First-principles data

crystal, space group, case, method, median mean free path of heat carriers [nm], median group velocity of heat-carrying phonons [km/s], thermal-conductivity-weighted median phonon lifetime [ps]
Ca2Sc2Si2O, "I4/mmm, #139", at T = 600 K, r²SCAN, 23, 4.0, 4.4
AlCl3, "C2/m, #12", at T = 300 K, r2SCAN+rVV10, 29, 2.9, 8.9
clinopyroxene ZnSiO3, "C2/c, #15", at T = 600 K, r²SCAN, 2.0, 3.0, 0.82
LaIrO3, "Pnma, #62", at T = 300 K, r²SCAN, 26, 2.5, 8.7
CaAu2(SO4)4, "C2/m, #12", at T = 300 K, r²SCAN, 12, 2.2, 5.5
inverse spinel Zn2SnO4, Imma, at 300 K, r²SCAN, 140, 3.3, 32
orthorhombic W2C, -, at T = 600 K, r²SCAN, 22, 1.9, 15
SrCa2As2, "P-3m1, #164", at T = 600 K, r2SCAN+rVV10, 12, 2.5, 4.3
K2AgSb, "Cmcm, #63", at T = 300 K, r2SCAN+rVV10, 18, 1.7, 9.3
CuGaTeS, "I212121, #24", at T = 600 K, r²SCAN, 47, 2.2, 20
TlFeSe2, "C2/m, #12", at T = 300 K, r2SCAN+rVV10, 2.7, 1.3, 2.0
Ti7SiN8, Fm-3m, at 600 K, r²SCAN, 34, 5.2, 5.8